Task: estimate the r2SCAN+rVV10 with HSE06 band edges result for the point defect V_{Ag} in AgMg2InSe4 (Cm, No. 8) (in the growth limit that most favours this defect).
Answer: formation energy with the Fermi level at midgap 0.50 eV

Q: What does HSE06 + SOC give for free carriers (electrons) in CsLiF2 (C2/c, No. 15)?
A: The Seebeck coefficient (1e+18 cm⁻³ doping, 300 K) is -403 μV/K, the Seebeck coefficient (1e+19 cm⁻³ doping, 300 K) is -212 μV/K and the Seebeck coefficient (1e+20 cm⁻³ doping, 300 K) is -67 μV/K.

Task: estimate the PBEsol+DMFT result for orthorhombic MnAl6 (uniaxially strained by -2.4% along [010]).
Answer: maximum long-time d-shell magnetic moment in the paramagnetic phase 0.241 Bohr magnetons, largest instantaneous d-shell magnetic moment 1.879 Bohr magnetons and quasiparticle mass renormalisation 1.195

Task: estimate the HSE06 + SOC result for p-type transport in Li2BaMg2Ge2 (R-3m, No. 166).
Answer: Seebeck coefficient (1e+18 cm⁻³ doping, 600 K) -48 μV/K, Seebeck coefficient (1e+19 cm⁻³ doping, 600 K) -39 μV/K, Seebeck coefficient (1e+20 cm⁻³ doping, 600 K) 54 μV/K and Seebeck coefficient (1e+21 cm⁻³ doping, 600 K) 47 μV/K

Task: estimate the r2SCAN meta-GGA result for Ca3RhPd (Fmmm, No. 69).
Answer: volume-normalized absorption cross section of a small nanosphere in water (400–700 nm) 25 μm²/μm³ and volume-normalized absorption cross section of a small nanosphere in water (700–1350 nm) 9.3 μm²/μm³

Task: estimate the r2SCAN meta-GGA result for Ba4Sr5Mn8TiO27 (R3m, No. 160).
Answer: mass density 5.45 g/cc, E_hull (compound itself excluded from the hull) 34 meV per atom and cohesion energy 5.45 eV/atom

Q: What does r2SCAN with HSE06 band edges give for As vacancy in BeZnGe2As4 (I-4) (remark: further charges may be stable)?
A: The acceptor level (1−/0) above Ev is 0.50 eV and the acceptor level (1−/0) below Ec is 0.80 eV.

Q: What does HSE06 hybrid DFT give for N on O's site in monoclinic HfO2 (P21/c) (remark: the host may rearrange around N_O(+6); N_O(+6) may not be converged; shallow levels aren't counted)?
A: The max. stable charge state is 6 e.

Q: What does HSE06 hybrid DFT give for ScNbIn (I4mm, No. 107)?
A: The lowest optical-branch frequency at the BZ center (negative for an imaginary mode) is 156.2 cm⁻¹.

Task: estimate the r2SCAN+rVV10 result for Na3Bi2PuTe6 (C2/m, No. 12).
Answer: electron effective mass mn* (density of states) 9.7 m0, Nc at 300 K 7.5e+20 per cm³, energy offset of the next same-spin conduction band 0.00 eV, energy separation to the opposite-spin conduction band minimum 0.81 eV, hole effective mass 9.3 m0 and m*_DOS,h 4.6 m0

Q: What does r2SCAN+rVV10 give for Ga2OCl4 (P-1, No. 2)?
A: The mean atomic volume is 23.4 Å³ per atom.

Q: What does rMS-RPBEl give for Cd3ZnSe4 (I-42m, No. 121)?
A: The mean atomic volume is 27.9 Å³ per atom.

Q: What does r2SCAN meta-GGA give for CrFe2Ir (I4/mmm, No. 139)?
A: The Cr 3d electron count per atom (filled states) is 5.0, the centroid of the occupied Cr 3d PDOS (EF = 0) is -2.41 eV, the Fe 3d electron count per atom (filled states) is 6.6, the centroid of the occupied Fe 3d PDOS (EF = 0) is -3.06 eV, the Ir 5d electron count per atom (filled states) is 8.1 and the centroid of the occupied Ir 5d PDOS (EF = 0) is -3.20 eV.

Q: What does MACE-MPA-0 (machine-learned potential) give for Ti5NbCo6 (Immm)?
A: The heat of formation is -0.34 eV/atom.

Q: What does r2SCAN+rVV10 give for Ga2SeS (P-3m1, No. 164)?
A: The root-mean-square displacement of Ga along one axis at 298 K is 0.109 Å, the root-mean-square displacement of Se along one axis at 298 K is 0.108 Å and the root-mean-square displacement of S along one axis at 298 K is 0.106 Å.

Q: What does perturbation theory (r2SCAN) give for Cd4AsP3 (P21) (temperature: 600, bands: hse06, carriers: holes, doping: 19)?
A: The AMSET input high-frequency relative permittivity is 14.5.

Task: estimate the r2SCAN meta-GGA result for Cu8Zn3 (C2/m, No. 12).
Answer: shear modulus G 49.6 GPa, elastic modulus 134 GPa, negative ratio of transverse to axial strain 0.35, mass density 8.89 g/cc, incompressibility K 147 GPa and universal anisotropy index A^U 2.5

Q: What does r2SCAN+U give for Ba3FeSbO7 (I4mm, No. 107)?
A: The E above hull is 2 meV per atom, the mass density is 6.43 g/cc and the SOC-corrected formation energy is -2.500 eV/atom.

Task: estimate the r2SCAN+U and HSE06 result for kotoite-type trinickel diborate.
Answer: εs 7.3

Task: estimate the PET-OMat-S (machine-learned potential) result for K6S2Se (I4/mmm, No. 139).
Answer: elastic stiffness c44 7.30 GPa, Poisson's ratio (Voigt–Reuss–Hill average) 0.286, polycrystalline longitudinal elastic wave velocity vl 3.771 km/s, transverse sound velocity vt of the polycrystalline aggregate 2.063 km/s and θD^el 207.3 K

Task: estimate the HSE06 hybrid DFT result for KGaAl2Te4 (C2/c, No. 15).
Answer: computed energy gap 2.27 eV

Task: estimate the r2SCAN meta-GGA result for LaPt4Ga (Cmmm, No. 65).
Answer: mean atomic volume 18.4 Å³ per atom

Q: What does r2SCAN+rVV10 give for the (011) surface of ZnGa2Te2Se2 (C2, No. 5)?
A: The surface energy is 0.52 J/m2.

Task: estimate the HSE06 hybrid DFT result for H on O's site in B-Ta2O5 (C2/c) (site 8f at 0.11 0.45 0.97) (remark: further charges may be stable).
Answer: E_ZPL (hole capture, initial charge 0) 4.33 eV, dFC (hole capture, initial charge state 0) 0.75 eV, average phonon energy for hole capture in charge state 0 95 meV, lower bound to the Huang-Rhys S factor for hole capture at a centre in charge state 0 7.9, classical activation barrier to radiationless hole capture at a centre of charge 0 4.27 eV and vertical emission energy for radiative hole capture by the 0 state 3.58 eV

Task: estimate the DFT (PBEsol) result for Rb2PdTeSe (Imm2).
Answer: εs 10.8

Task: estimate the r2SCAN meta-GGA result for Sc3Pt2In3 (P-62m, No. 189).
Answer: average QTAIM charge of Sc 1.59 e, average QTAIM charge of Pt -1.83 e and average QTAIM charge of In -0.38 e

Task: estimate the r2SCAN meta-GGA result for CaYP7O20 (C2/c).
Answer: Y 4d electron count per atom (filled states) 1.1, occupied Y 4d band center relative to the valence band maximum -3.54 eV, P 3p electron count per atom (filled states) 1.1, occupied P 3p band center relative to the valence band maximum -5.79 eV, O 2p electron count per atom (filled states) 5.0 and occupied O 2p band center relative to the valence band maximum -2.86 eV

Q: What does r2SCAN+rVV10 give for Ba3Sr3Sb2N2 (P63/mmc)?
A: The electric field gradient (EFG) Vzz at barium nuclei is 8.56 ×10²¹ V/m², the Ba quadrupolar asymmetry parameter ηQ is 0.93, the Ba quadrupolar coupling constant CQ (absolute value) is 48.8 MHz, the Ba NQR frequency ν_NQR (highest line) is 27.7 MHz, the electric field gradient (EFG) Vzz at strontium nuclei is -20.7 ×10²¹ V/m² and the Sr quadrupolar asymmetry parameter ηQ is 0.10.

Q: What does r2SCAN meta-GGA give for Lu2AlNbO7 (Cm, No. 8) (ε_biax = +0.8% in the (001) plane)?
A: The computed energy gap is 4.48 eV.

Q: What does r2SCAN+rVV10 give for CsHgSnS3 (C2/m, No. 12)?
A: The E above hull is 73 meV per atom, the cohesion energy is 3.05 eV/atom, the mass density is 4.94 g/cc and the SOC-corrected formation energy is -0.685 eV/atom.

Task: estimate the r2SCAN meta-GGA result for BaSrBiSbO6 (R3, No. 146).
Answer: electric field gradient (EFG) Vzz at antimony nuclei -0.40 ×10²¹ V/m², Sb quadrupolar asymmetry parameter ηQ 0.00, Sb quadrupolar coupling constant CQ (absolute value) 5.23 MHz and Sb NQR frequency ν_NQR (highest line) 1.57 MHz

Q: What does r2SCAN meta-GGA give for ZrRuC (P-62m, No. 189)?
A: The unscreened intraband plasma energy is 4.18 eV, the smallest eigenvalue of the unscreened plasma frequency tensor is 1.94 eV, the lowest plasmon energy ħω_pl is 12.31 eV, the solar absorptivity of the opaque material is 47 %, the visible light transmittance of a 10 nm film is 17 % and the spectral extent of optical hyperbolicity is 0.48 eV.